DFT results

AuIn2 (space group P21/m) by r2SCAN meta-GGA (remark: elastically unstable) → mass density 10.5 g/cm3; vs experiment: AuIn2 (Fm-3m): density 10.3 g/cm³
tetragonal Zr2MoN2 (space group I4/mmm) by DFT (PBEsol) → mass density 7.92 g/cm3, E_hull (compound itself excluded from the hull) 183 meV/atom, DOS at E_F 0.57 per eV per atom
amorphous Ge36S64 by r2SCAN+rVV10 (remark: a learned potential made the glass) → ρ 2.88 g/cm3
KNa13LaTcSi4O20 (space group P1) by r2SCAN meta-GGA → mass density 3.12 g/cm3, E_hull (compound itself excluded from the hull) 50 meV/atom, cohesion energy 4.83 eV per atom
orthorhombic Sr3MnO4 (space group Pmmm) by r2SCAN meta-GGA → mass density 5.20 g/cm3, E_hull (compound itself excluded from the hull) 5 meV/atom, cohesion energy 5.23 eV per atom, DOS at E_F 0.05 per eV per atom
melt-quenched amorphous Sb43Te57 (at.%) by r2SCAN+rVV10 (remark: a learned potential made the glass) → ρ 5.870 g/cm3, E-modulus 21.053 GPa, mean coordination number ⟨r⟩ 2.607, mean nearest-neighbour bond distance 2.894 Å, formation energy per atom (E_form) 0.011 eV per atom
melt-quenched amorphous (Ta2O5)0.696(ZnO)0.214(Al2O3)0.089 by r2SCAN+rVV10 (remark: a learned potential made the glass) → ρ 7.127 g/cm3, E-modulus 96.921 GPa, mean cation coordination number 5.366, mean nearest-neighbour bond distance 1.945 Å, formation energy per atom (E_form) -2.929 eV per atom
cubic Cs2MgFe(CN)6 (cesium magnesium hexacyanoferrate(II)) (space group Fm-3m) by r2SCAN meta-GGA → mass density 2.98 g/cm3, cohesion energy 5.55 eV per atom
ZrHf2SiC4 (space group R3m) by r2SCAN meta-GGA → mass density 9.386 g/cm3, average nearest-neighbor distance 2.243 Å, cell parameter a 3.219 Å, lattice parameter c 31.01 Å, average distance from the Hf site to its 6 nearest neighbors 2.297 Å
tetragonal AgCuCdSiTe4 (space group I-4) by r2SCAN+rVV10 → mass density 5.85 g/cm3, E_hull (compound itself excluded from the hull) 12 meV/atom, cohesion energy 3.13 eV per atom
melt-quenched amorphous (Ta2O5)0.351(BaO)0.257(TiO2)0.23(WO3)0.162 by r2SCAN+rVV10 (remark: a learned potential made the glass) → ρ 6.50 g/cm3
orthorhombic Na2MgF4 (space group Pbam) by r2SCAN meta-GGA → mass density 2.97 g/cm3, cohesion energy 4.39 eV per atom
cubic Pa2Ir6B (space group Fm-3m) by DFT (PBEsol) → mass density 19.33 g/cm3, E_hull (compound itself excluded from the hull) -15 meV/atom, DOS at E_F 0.48 per eV per atom
a-Cu38Pt29Y21Zr12 (at.%) by r2SCAN meta-GGA (remark: a learned potential made the glass) → ρ 10.246 g/cm3, formation energy per atom (E_form) -0.634 eV per atom
FeNi5Ge2 (space group I41/amd) by r2SCAN meta-GGA → mass density 9.08 g/cm3, E_hull (compound itself excluded from the hull) 66 meV/atom, cohesion energy 4.62 eV per atom, DOS at E_F 0.84 per eV per atom
triclinic Hf2WO7 (space group P1) by r2SCAN+rVV10 → mass density 9.13 g/cm3, E_hull (compound itself excluded from the hull) 29 meV/atom, cohesion energy 7.39 eV per atom
tetragonal Y5Ag2In (space group I4/mcm) by r2SCAN meta-GGA → mass density 5.90 g/cm3
rhombohedral Na2Sr7O8 (space group R-3m) by r2SCAN+rVV10 → mass density 4.68 g/cm3, E_hull (compound itself excluded from the hull) 91 meV/atom, cohesion energy 4.93 eV per atom
Zr3RhCu2Al3 (space group P-62m) by r2SCAN meta-GGA → mass density 6.425 g/cm3, average nearest-neighbor distance 2.603 Å, cell parameter a 6.557 Å, lattice parameter c 4.058 Å, average distance from the Rh site to its 9 nearest neighbors 2.641 Å
hexagonal YInO3 (yttrium indium oxide) (space group P63/mmc) by r2SCAN+rVV10 → mass density 5.96 g/cm3, E_hull (compound itself excluded from the hull) 28 meV/atom, cohesion energy 6.00 eV per atom
Ta5C3 (space group Pbca) by r2SCAN meta-GGA → mass density 14.85 g/cm3, E_hull (compound itself excluded from the hull) 35 meV/atom, cohesion energy 8.50 eV per atom, DOS at E_F 0.32 per eV per atom
triclinic TiWO5 (space group P-1), no spin by r2SCAN+rVV10 → mass density 6.54 g/cm3, cohesion energy 6.70 eV per atom
CaV5O7 (space group P21) by r2SCAN+U → mass density 5.00 g/cm3, E_hull (compound itself excluded from the hull) 17 meV/atom
rhombohedral Hf3ZrC2 (space group R-3m) by r2SCAN meta-GGA → mass density 10.79 g/cm3, E_hull (compound itself excluded from the hull) 18 meV/atom, cohesion energy 7.47 eV per atom, DOS at E_F 0.30 per eV per atom